Calculated properties

compound & space group & theory & remark & result \\
\hline
Ba$_{2}$PtH$_{4}$ & I4/mmm, no. 139 & B3PW91 & - & volume of the conventional unit cell 247.0 Å³; number of formula units Z 2 \\
15R-zinc sulfide & - & GGA-PBEsol & - & volume of the conventional unit cell (hexagonal axes, 30 atoms) 576.5 Å³; volume per atom 19.22 Å³ \\
rock-salt scandium monoselenide & - & GGA-PBEsol & - & volume of the unit cell (Z = 4) 157.0 Å³ \\
KAcO$_{2}$ & R$\bar{3}$m, no. 166 & r²SCAN & - & unit cell volume (hexagonal axes, 12 atoms) 241.6 Å³ \\
VWIr$_{2}$ & Imma, no. 74 & BEEF-vdW & - & unit cell volume (Z = 4) 235.4 Å³ \\
InAlO3 & R3c & r²SCAN & - & unit cell volume (hexagonal axes, 30 atoms) 305.3 Å³ \\
YCu$_{2}$ & Imma, no. 74 & r2SCAN+D3 & - & unit-cell volume (12 atoms) 206.9 Å³; volume per atom 17.24 Å³ \\
MgTaN$_{2}$ & R$\bar{3}$m, no. 166 & r²SCAN & - & unit cell volume (hexagonal axes) 124.4 Å³; number of atoms in the cell 12 \\
Li$_{2}$MgB$_{4}$C$_{4}$ & P2/c, no. 13 & r2SCAN+rVV10 & - & cell volume 184.8 Å³; number of formula units Z 2; volume per atom 8.400 Å³ \\
Cs$_{3}$Cu$_{2}$Cl$_{5}$ & Pnma, no. 62 & r2SCAN+rVV10 & - & unit cell volume (40 atoms) 1224 Å³ \\
gold monosulfide & F$\bar{4}$3m, no. 216 & GGA-PBE & - & volume of the conventional unit cell 183.5 Å³; number of atoms in the cell 8 \\
Cd6SSe5 & C2/m & PET-OMat-S (machine-learned potential) & - & cell volume 558.6 Å³; number of atoms in the cell 24 \\
potassium metaborate & R3, no. 146 & GGA-PBE & - & cell volume V (hexagonal axes, 36 atoms) 717.1 Å³ \\
lanthanum orthotellurate & R$\bar{3}$, no. 148 & PET-OMat-S (machine-learned potential) & - & cell volume (hexagonal axes, Z = 3) 409.4 Å³ \\
Zr$_{3}$Co & Pnma, no. 62 & r²SCAN & - & unit-cell volume (16 atoms) 322.1 Å³ \\
Mo$_{3}$SiGe$_{5}$ & C2, no. 5 & r²SCAN & - & unit cell volume 265.3 Å³; number of atoms in the cell 18 \\
TaW$_{2}$MoP$_{4}$ & Amm2, no. 38 & optB88-vdW & - & cell volume (16 atoms) 241.3 Å³ \\
RbNiFeCl$_{6}$ & P312, no. 149 & r²SCAN & - & volume of the conventional unit cell (9 atoms) 248.8 Å³; volume per atom 27.64 Å³ \\
Mg$_{4}$TeSe$_{2}$S & R3m, no. 160 & vdW-DF3-opt2 & - & volume of the conventional unit cell (hexagonal axes, 24 atoms) 506.9 Å³ \\
SrPb$_{2}$Se$_{3}$ & Immm, no. 71 & r²SCAN & - & cell volume 360.7 Å³; number of atoms in the cell 12; volume per atom 30.06 Å³ \\
NbIrTiAl & F$\bar{4}$3m, no. 216 & MACE-MPA-0 (machine-learned potential) & not the ground state & volume of the unit cell (Z = 4) 250.7 Å³ \\
TiAu$_{5}$ & Cmmm, no. 65 & r²SCAN & - & cell volume V 208.1 Å³; number of atoms in the cell 12 \\
PtCo$_{3}$Si$_{4}$ & Amm2, no. 38 & MACE-MPA-0 (machine-learned potential) & - & unit cell volume (16 atoms) 192.0 Å³ \\
MnMoS4Cl & P4/nmm & r2SCAN+rVV10 & - & conventional cell volume 346.7 Å³; number of atoms in the cell 14; volume per atom 24.77 Å³ \\
KGaSnSe$_{4}$ & I222, no. 23 & HSE & - & conventional cell volume 463.4 Å³; number of formula units Z 2 \\
Mg$_{2}$Pt$_{6}$C & Fm$\bar{3}$m, no. 225 & PET-MAD-S 1.6 (machine-learned potential) & - & conventional cell volume 530.3 Å³; number of formula units Z 4; volume per atom 14.73 Å³ \\
Mg$_{2}$Al$_{2}$S$_{5}$ & P$\bar{3}$m1, no. 164 & HSE & - & unit cell volume (9 atoms) 188.3 Å³ \\
SnGeSi4O12 & C222 & r²SCAN & - & conventional cell volume 549.5 Å³; number of atoms in the cell 36 \\
K$_{2}$PbBr$_{6}$ & I4/m, no. 87 & LAK & - & unit-cell volume (18 atoms) 609.1 Å³; volume per atom 33.84 Å³ \\
Ba$_{6}$PbGe$_{2}$ & P$\bar{6}$2m, no. 189 & r2SCAN+rVV10 & - & cell volume V 360.6 Å³; number of atoms in the cell 9 \\
LaTi$_{2}$Al$_{20}$ & Fd$\bar{3}$m, no. 227 & LDA & - & cell volume V (184 atoms) 3062 Å³ \\
AgAu$_{3}$Al$_{4}$O$_{8}$ & Imm2, no. 44 & MACE-MPA-0 (machine-learned potential) & - & unit-cell volume 369.2 Å³; number of formula units Z 2; volume per atom 11.54 Å³ \\